First-principles data

Within PET-MAD-S 1.6 (machine-learned potential), orthorhombic Al2Ga2PN3 [Pmm2] is found to have a unit cell volume of 102.1 Å³, a number of atoms in the cell of 8 and a volume per atom of 12.77 Å³. Within PBEsol, Zr4VCr2N7 [C2/m] is found to have a unit cell volume (Z = 2) of 297.9 Å³ and a volume per atom of 10.64 Å³. rhombohedral WIn3O6 [R3] was studied in r2SCAN+U, where its unit cell volume (hexagonal axes, 120 atoms) equals 1559 Å³. Within r2SCAN, tetragonal AgAuScY [P4mm] is found to have a unit cell volume of 85.86 Å³ and a number of formula units Z of 1. Y5RuRh4 [P4/mmm] was studied in r2SCAN, where its unit cell volume equals 198.5 Å³, its number of formula units Z equals 1 and its volume per atom equals 19.85 Å³. orthorhombic InScCuS4 [Imma] was studied in r2SCAN+rVV10, where its unit cell volume (28 atoms) equals 565.9 Å³ and its volume per atom equals 20.21 Å³. Within LAK, γ-Si3N4 is found to have a unit cell volume of 463.6 Å³ and a number of formula units Z of 8. Within PET-OMat-S (machine-learned potential), AlScIn2N4 [I-4m2] is found to have a unit cell volume of 186.1 Å³, a number of atoms in the cell of 16 and a volume per atom of 11.63 Å³. Within r2SCAN, monoclinic Sc3AsS2 [C2/m] is found to have a unit cell volume of 223.4 Å³ and a number of formula units Z of 2. Within r2SCAN+rVV10, rhombohedral Ag2YLuSe4 [R-3m] is found to have a unit cell volume (hexagonal axes) of 559.9 Å³ and a number of formula units Z of 3. Within r2SCAN, tetragonal ordered Sn0.2Si0.8 [I-4m2] is found to have a unit cell volume (20 atoms) of 454.0 Å³. monoclinic PtPd6Mn2 [C2/m] was studied in r2SCAN, where its unit cell volume equals 268.0 Å³, its number of formula units Z equals 2 and its volume per atom equals 14.89 Å³.